* Ti6Ir5Pd (C2/m): r2SCAN meta-GGA unit cell volume 358.6 Å³, number of formula units Z 2, volume per atom 14.94 Å³
* AlCrVO7 (P21/c): r2SCAN meta-GGA unit cell volume 499.2 Å³, number of atoms in the cell 40